Computed values

Crystal  Symmetry  System  Method  Remark  Result
MgPt3  Pm-3m  neutral Pt-on-Mg antisite, 32-atom cell  r2SCAN  -  density of states within about 0.4 eV of the Fermi level 0.776 states/eV per atom
monoclinic Be₂Cd₂Zn₃S₇  Cm  neutral point defect V_{Be} (site 1 of 2), 42-atom cell  RS-DDH  doubtful: the moment doesn't fit the electron count, so bands are partly filled on this k-mesh  calculated widest gap near the Fermi level 2.631 eV; calculated gap between filled and empty levels 0.000 eV; net spin moment of the cell 0.999 μB; largest spin moment on one atom 0.309 μB
Nb4InTe4Se4  F-43m  -  r2SCAN  -  lattice constant a 11.18 Å
Eu2PBr  R-3m  +2% uniaxial strain along [11-20]  SevenNet-0 (machine-learned potential)  -  energy relative to the unstrained cell 1.691 meV/atom; uniaxial stress, positive in tension 0.915 GPa
rhombohedral Mg₄ZnSe₅  R3m  -  r2SCAN, harmonic  -  highest phonon by r2SCAN 344 cm⁻¹; lowest phonon among the waves that double the cell (negative if imaginary) by r2SCAN 18 cm⁻¹; ratio of the lowest phonon gap's upper edge to its lower by r2SCAN (1 if there is no gap) 1.199
monoclinic Ag₂Ga₂Te₃Se  C2  n-type carriers  HSE06 + SOC  -  Seebeck coefficient at 900 K (doping 1e+18 per cm³) -362 μV/K; Seebeck coefficient at 900 K (doping 1e+19 per cm³) -182 μV/K; Seebeck coefficient at 900 K (doping 1e+20 per cm³) -89 μV/K
tetragonal Hf₄NiSn  P4/mcc  (1 0 1) facet, 6.3 Å film  r2SCAN  -  density of states within about 0.2 eV of the Fermi level 0.950 states/eV per atom
cubic LaNi₂(110) deposited on fcc Cu(110), coincidence cell 3  -  -  r2SCAN+rVV10  -  work of separation 3.56 J/m²; shortest distance across 2.47 Å; contact potential -1.83 eV
monoclinic Ba₃SrPb₂S₈  C2  -  PBEsol  -  static dielectric constant 13
hexagonal TlFeO₂  P6̄2c  -  r2SCAN  -  net magnetic moment 0.0 μB/atom
cubic Cs₄PaNp₃S₁₂  Im3̄m  -  r2SCAN+rVV10  -  calculated whole band gap of the insulating spin 1.50 eV
Bi substituting for Ge or Si at the SiO₂/Si₀.₅Ge₀.₅(001) interface  -  1.62×10¹⁴ per cm²  r2SCAN  energies inside the insulator are largely the cost of charging the slab; an idealized interface; this method failed its lab check  energy relative to the main interface site (in place of O, in the interface) 0.06 eV; energy relative to the main interface site (in place of Si, in the interior of SiO2) 5.52 eV; energy relative to the main interface site (in place of O, in the interior of SiO2) 0.49 eV